Computed values

1. CaBe₂Al₂N₄ in #83: r2SCAN net moment per formula unit 0.00 μB
2. tetragonal Mn₂Sb: PBE net magnetic moment per formula unit 0.00 μB
3. GdIr2Ga2 in I4/mmm: PBEsol+U (remark: another spin order may be lower) magnetic moment per formula unit 7.22 μB
4. W9O3N13 in Cm: HSE06 total magnetic moment per formula unit 1.0 μB
5. WMn₃B₄ in #6: r2SCAN magnetic moment per formula unit 7.18 μB
6. K₂Cd₂Si₂O₇ in #20: PBE0 net moment 0.00 μB per formula unit
7. AlP in P42/mnm: r2SCAN+rVV10 magnetic moment per formula unit 0.00 μB
8. LiInPo2 in P-4m2: r2SCAN net magnetic moment per formula unit 0.00 μB